Within r²SCAN + spin-orbit coupling, WMo$_2$Se$_6$ (space group P3m1) (remark: The undoped crystal's own electrons and holes change the coefficient by 10 μV/K or more up to 10¹⁸ per cm³ at 900 K, and the second set's often at heavier doping and lower temperature too. Those values hang on the gap, and on giving electrons and holes the same relaxation time. r2SCAN usually makes a gap too narrow. HSE06 gives these bands a gap of 1.30 eV) is found to have a thermoelectric power of the undoped crystal parallel to the a axis at 600 K of 39 μV K⁻¹ and a thermoelectric power of the undoped crystal parallel to the a axis at 900 K of 23 μV K⁻¹.